Calculated properties

- lithium indium oxide (space group I4_1/amd, no. 141), under biaxial strain of +2% in the (001) plane, other dimensions fixed: HSE06@PBE calculated lowest direct bandgap 3.826 eV
- C2VZr (space group P-6m2, no. 187): r2SCAN lowest optical phonon frequency at Γ (imaginary shown as negative) 269.9 1/cm, phonon contribution to the basal-plane electrical resistivity at 300 K 62.09 μΩ-cm, phonon-limited resistivity along the c axis at 300 K 18.31 μΩ-cm, λ 0.373, electronic mean free path ℓ at 300 K 5.315 nm
- HfS4SeSn2Te, sheet: PBE density of states within about 0.4 eV of the Fermi energy 0.162 states/eV per atom
- B4MgW (space group Cmmm, no. 65): r2SCAN volume per atom 9.8 Å³/atom
- S4TiTl4 (space group P-1, no. 2): r2SCAN+rVV10 formation energy with respect to competing phases 7 meV/atom
- AgAl3 (space group P4/mmm, no. 123), same cell size and shape as Ru3Ag: PBEsol intrinsic resistivity at 300 K 3.1 μΩ-cm
- SeTeW (space group C2/m, no. 12), sheet, thickness of 2 layers: PET-MAD-S 1.6+D3(BJ) (machine-learned potential) cleaving energy 0.42 J/m^2
- Be3Pd2Y (space group Cmmm, no. 65), element: Be: a learned potential, harmonic, on a structure that the potential relaxed and DFT didn't lowest Γ-point optical phonon frequency from a machine-learned potential (negative if imaginary) 99 1/cm, highest Γ-point phonon frequency without LO-TO splitting (machine-learning potential) 619 1/cm, lowest phonon frequency at cell-doubling wavevectors from a machine-learning potential (negative if imaginary) -30 1/cm, frequency of the most unstable phonon mode with a machine-learned interatomic potential (negative, or 0 if all modes are stable) -30 1/cm, MLIP maximum phonon frequency 647 1/cm